K3Fe2F8 (I4/mmm) was studied in r2SCAN meta-GGA, where its cell volume V (26 atoms) equals 456.6 Å³ and its volume per atom equals 17.56 Å³. Within r2SCAN meta-GGA, Hf4C3N (R-3m) is found to have a unit cell volume (hexagonal axes) of 295.2 Å³ and a number of atoms in the cell of 24. Within HSE06+D3(BJ), InYS3 (Cmc21) is found to have a cell volume V (Z = 4) of 495.8 Å³. CdCu2GeS3Te (Cm) was studied in r2SCAN meta-GGA, where its unit cell volume equals 348.9 Å³ and its number of formula units Z equals 2. rhodochrosite (MnCO3) was studied in r2SCAN meta-GGA, where its unit cell volume (hexagonal axes) equals 306.3 Å³, its number of formula units Z equals 6 and its volume per atom equals 10.21 Å³. Co2IrTa (P4/mmm) was studied in TPSS, where its conventional cell volume equals 51.60 Å³ and its number of formula units Z equals 1. Sr2UCdO6 (Fm-3m) was studied in HSE12s, where its unit cell volume equals 610.3 Å³ and its number of formula units Z equals 4. Within r2SCAN meta-GGA, HgIn2Se4 (I-42m) is found to have a conventional cell volume (Z = 2) of 407.5 Å³. Within r2SCAN meta-GGA, Al2InNi3 (P4/mmm) is found to have a cell volume V (Z = 1) of 77.16 Å³ and a volume per atom of 12.86 Å³. rhombohedral CsGeI3 was studied in r²SCAN-L, where its conventional cell volume (hexagonal axes) equals 668.2 Å³ and its number of formula units Z equals 3. Within SevenNet-0 (machine-learned potential), CrNbWN3 (Imm2) is found to have a unit-cell volume of 123.4 Å³, a number of formula units Z of 2 and a volume per atom of 10.28 Å³. Within SevenNet-0+D3(BJ) (machine-learned potential), GeSiO4 (Pmn21) is found to have a unit cell volume of 104.6 Å³ and a number of formula units Z of 2. Within r²SCAN+rVV10, NaCrI3 (Pnma) is found to have a unit cell volume (20 atoms) of 628.0 Å³. Zn2BC2 (I4/mmm) was studied in HSE12, where its unit cell volume (10 atoms) equals 106.8 Å³. Au4W (I4/mmm) was studied in DFT (PBEsol), where its unit-cell volume (10 atoms) equals 165.9 Å³. W3NbGe2Si6 (Cm) was studied in DFT (PBEsol), where its unit cell volume equals 336.6 Å³ and its number of formula units Z equals 2. UYbBa2O6 (P-1) was studied in r²SCAN+U, where its unit cell volume equals 162.0 Å³ and its number of formula units Z equals 1. Within HSE06 hybrid DFT, Hg2Cd3S3Te2 (I-4m2) is found to have a volume of the conventional unit cell of 586.6 Å³ and a number of formula units Z of 2. Within DFT (PBEsol), HfIr3 (Pm-3m) is found to have a cell volume V of 60.28 Å³ and a number of atoms in the cell of 4. Fe2MgO3 (Immm) was studied in DFT (PBEsol), where its conventional cell volume equals 113.5 Å³ and its number of atoms in the cell equals 12. Within r2SCAN meta-GGA, Sc8HfB12N2F (P-3m1) is found to have a conventional cell volume (Z = 1) of 251.8 Å³. Within DFT (PBEsol), PtBa2O2F2 (I4/mmm) is found to have a volume of the unit cell of 238.5 Å³ and a number of formula units Z of 2. Within r2SCAN meta-GGA, AuCaSr (I4mm) is found to have a volume of the unit cell of 195.0 Å³, a number of atoms in the cell of 6 and a volume per atom of 32.50 Å³. SiC (R-3m) was studied in PET-OMat-S (machine-learned potential), where its unit-cell volume (hexagonal axes, Z = 6) equals 133.4 Å³. Within SevenNet-0 (machine-learned potential), Cu2Na2TeO6 (C2/m) is found to have a cell volume V of 284.6 Å³ and a number of atoms in the cell of 22. Within r2SCAN meta-GGA, HfSn3O8 (Cmmm) is found to have a conventional cell volume of 293.5 Å³ and a number of atoms in the cell of 24. chalcopyrite SnCdAs2 was studied in MS2, where its volume of the unit cell equals 453.3 Å³, its number of formula units Z equals 4 and its volume per atom equals 28.33 Å³. HgCdSe2 (P-4m2) was studied in PBE+D3(BJ), where its unit cell volume equals 116.8 Å³, its number of formula units Z equals 1 and its volume per atom equals 29.19 Å³. Hf2C (R-3m) was studied in r²SCAN+D4, where its conventional cell volume (hexagonal axes) equals 146.3 Å³ and its number of atoms in the cell equals 9. YCa3O4 (P-31m) was studied in r2SCAN meta-GGA, where its unit cell volume equals 253.0 Å³ and its number of formula units Z equals 2. Within revTPSS, cubic perovskite CaRbF3 is found to have a cell volume (5 atoms) of 90.20 Å³. Within rev-vdW-DF2, β-SrCN2 is found to have a volume of the conventional unit cell (hexagonal axes) of 205.0 Å³ and a number of atoms in the cell of 12.